Within r2SCAN shifted to the HSE06 gap, CsCd(SCN)3 [P21/c, #14] is found to have a zero-frequency electronic refractive index of 1.86, a high-frequency dielectric constant of 3.45, a RI at 589 nm of 1.91, a long-wavelength Δn of 0.272, a birefringence value (Δn) at λ = 589 nm of 0.307 and a Vd of 22.
cubic copper oxyselenite was studied in r2SCAN shifted to the HSE06 gap, where its zero-frequency electronic refractive index equals 2.04, its high-frequency dielectric constant equals 4.14, its RI at 589 nm equals 2.11, its Vd equals 17, its direct-transition absorption onset at α = 1 × 10⁴ cm⁻¹ equals 3.64 eV and its computed optical absorption onset relative to Eg equals 0.00 eV.
C6H24B2CrN2 [C2/c, #15] was studied in r2SCAN+rVV10 shifted to the HSE06 gap, where its zero-frequency electronic refractive index equals 1.59, its high-frequency dielectric constant equals 2.52, its RI at 589 nm equals 1.60, its long-wavelength Δn equals 0.027, its birefringence value (Δn) at λ = 589 nm equals 0.029 and its Vd equals 54.
Within r2SCAN shifted to the HSE06 gap, ZrAs2O7 [C2/c] is found to have a zero-frequency electronic refractive index of 1.76, a high-frequency dielectric constant of 3.11, a RI at 589 nm of 1.79, a long-wavelength Δn of 0.040, a birefringence value (Δn) at λ = 589 nm of 0.043 and a Vd of 45.